DFT results

Compound & Symmetry & Theory & Remark & Result \\
\hline
TaMn2Co3 & Cmmm & r2SCAN & - & unit cell volume 305.4 Å³; number of formula units Z 4 \\
tetragonal PdIn2 & I4/mcm, #140 & r2SCAN & - & unit cell volume 246.0 Å³; number of atoms in the cell 12 \\
monoclinic LaSc2Ge3 & P2_1, #4 & r2SCAN & - & unit cell volume (Z = 6) 792.4 Å³ \\
rhombohedral CdSc2HfO6 & R3, #146 & r2SCAN & - & unit cell volume (hexagonal axes) 369.0 Å³; number of formula units Z 3 \\
rhombohedral PdTi3S6 & R-3, #148 & r2SCAN & - & unit cell volume (hexagonal axes, Z = 3) 542.7 Å³ \\
cubic LiGa & Fd-3m, #227 & r2SCAN & - & unit cell volume (16 atoms) 239.2 Å³ \\
monoclinic Ga2AlP2As & Cm, #8 & LDA & - & unit cell volume 494.3 Å³; number of atoms in the cell 24; volume per atom 20.60 Å³ \\
monoclinic Ag2Sc2PaS6 & C2/m, #12 & r2SCAN & - & unit cell volume (22 atoms) 498.3 Å³ \\
monoclinic Rb2CdGeSe4 & C2, #5 & r2SCAN & - & unit cell volume (Z = 6) 1576 Å³; volume per atom 32.84 Å³ \\
hexagonal Hf3P4 & P6_3mc, #186 & r2SCAN+rVV10 & - & unit cell volume 265.4 Å³; number of atoms in the cell 14 \\
tetragonal NbCo2Ga & P4/mmm, #123 & PBE & - & unit cell volume (4 atoms) 51.95 Å³; volume per atom 12.99 Å³ \\
monoclinic Ag2Cu2CrTe4 & C2/m, #12 & r2SCAN & - & unit cell volume (Z = 2) 407.4 Å³ \\
hexagonal Ti4AlCO2 & P6_3/mmc, #194 & r2SCAN & - & unit cell volume 183.4 Å³; number of atoms in the cell 16; volume per atom 11.46 Å³ \\
tetragonal Mg4Pd3In & P4/mmm, #123 & PET-OMat-S (machine-learned potential) & doubtful: it relaxed to a cell whose proportions differ from the given one's by over 8% & unit cell volume (Z = 1) 141.0 Å³ \\
trigonal tellurium & P3_121, #152 & r2SCAN & - & unit cell volume (3 atoms) 108.4 Å³ \\
cubic CaCu3Sn4O12 & Im-3, #204 & r2SCAN & - & unit cell volume 450.0 Å³; number of atoms in the cell 40 \\
Y3Mg2Cu3 & Cmcm & r2SCAN & - & unit cell volume (32 atoms) 693.4 Å³ \\
GeZr2O6 & Immm & r2SCAN & - & unit cell volume (Z = 2) 186.6 Å³; volume per atom 10.37 Å³ \\
Na5CuO2Te & P4/mmm & r2SCAN & - & unit cell volume (9 atoms) 183.1 Å³ \\
orthorhombic Ca2Pt2Cd & Immm, #71 & PET-MAD-S 1.6 (machine-learned potential) & - & unit cell volume 223.5 Å³; number of atoms in the cell 10; volume per atom 22.35 Å³ \\
ZrTiCo2Sb2 & P-4m2 & LDA & - & unit cell volume 102.0 Å³; number of formula units Z 1 \\
Sc3InN4 & C2/m & PBEsol & - & unit cell volume 184.0 Å³; number of atoms in the cell 16 \\
monoclinic ZrI2Cl2 & P2/m, #10 & PBE & - & unit cell volume (Z = 1) 210.9 Å³ \\
orthorhombic calcium disulphide & Cmcm, #63 & HSE06 & - & unit cell volume 296.6 Å³; number of formula units Z 4 \\
rhombohedral NbW & R-3m, #166 & PBE & - & unit cell volume (hexagonal axes) 104.8 Å³; number of atoms in the cell 6; volume per atom 17.46 Å³ \\
orthorhombic Ca2NiRh & Immm, #71 & PET-OMat-S (machine-learned potential) & - & unit cell volume 160.1 Å³; number of atoms in the cell 8 \\
tetragonal LuScNiGa & I4/mmm, #139 & PBEsol & - & unit cell volume 285.4 Å³; number of formula units Z 4 \\
monoclinic Li2Cu2TeO6 & C2/m, #12 & PBEsol & - & unit cell volume 237.2 Å³; number of atoms in the cell 22; volume per atom 10.78 Å³ \\
cubic Na2LiRhH6 & Fm-3m, #225 & r2SCAN & - & unit cell volume (Z = 4) 371.7 Å³ \\
GaTi2TaO8 & Pmmm & r2SCAN & - & unit cell volume (12 atoms) 128.2 Å³ \\
tetragonal BaRhIrSi2 & I-4m2, #119 & PBEsol & - & unit cell volume 196.5 Å³; number of atoms in the cell 10 \\
trigonal In2GaAlSb4 & P3m1, #156 & r2SCAN & - & unit cell volume 257.3 Å³; number of atoms in the cell 8; volume per atom 32.16 Å³ \\